Computed values

PBEsol run on rhombohedral Sn4CdSe2Te3 (space group No. 160) finished: volume of the conventional unit cell (hexagonal axes, 30 atoms) = 848.0 Å³, volume per atom = 28.27 Å³
PBEsol run on hexagonal CaAuAs (space group No. 189) finished: volume of the conventional unit cell = 183.9 Å³, number of formula units Z = 3
r²SCAN run on monoclinic Ti2V3C5 (space group No. 12) finished: volume of the conventional unit cell = 187.0 Å³, number of formula units Z = 2, volume per atom = 9.350 Å³
PET-OMAD-S (machine-learned potential) run on orthorhombic TiVRu2N2 (space group No. 44) finished: volume of the conventional unit cell (12 atoms) = 132.4 Å³
PBE run on fcc titanium finished: volume of the conventional unit cell (4 atoms) = 69.07 Å³
r2SCAN+rVV10 run on cubic RhSbSe (space group No. 198) finished: volume of the conventional unit cell (Z = 4) = 238.4 Å³
SevenNet-l3i5 (machine-learned potential) run on orthorhombic Nb2TiCrN4 (space group No. 74) finished: volume of the conventional unit cell (32 atoms) = 322.4 Å³
PET-MAD-S 1.6 (machine-learned potential) run on Sc4PTeS2 (space group Imma) finished: volume of the conventional unit cell (Z = 4) = 645.3 Å³
r2SCAN+rVV10 run on triclinic RbAl2TaTe6 (space group No. 1) finished: volume of the conventional unit cell (10 atoms) = 358.8 Å³
PBEsol run on orthorhombic Sr4AuCu3 (space group No. 25) finished: volume of the conventional unit cell = 219.5 Å³, number of atoms in the cell = 8, volume per atom = 27.44 Å³
r²SCAN run on orthorhombic YIrB (space group No. 19) finished: volume of the conventional unit cell (Z = 4) = 192.5 Å³, volume per atom = 16.04 Å³
r2SCAN+rVV10 run on tetragonal CsNaO (space group No. 129) finished: volume of the conventional unit cell = 122.6 Å³, number of formula units Z = 2
HSE06 run on NaBaCdSb (space group F-43m) finished: volume of the conventional unit cell (16 atoms) = 529.6 Å³
r2SCAN+D3(BJ) run on Cu3Au-type La3In finished: volume of the conventional unit cell (4 atoms) = 127.7 Å³
r²SCAN run on rhombohedral V12Co8ZnSi3 (space group No. 166) finished: volume of the conventional unit cell (hexagonal axes, Z = 3) = 882.0 Å³
r²SCAN run on orthorhombic InAl2P3 (space group No. 31) finished: volume of the conventional unit cell (Z = 2) = 264.9 Å³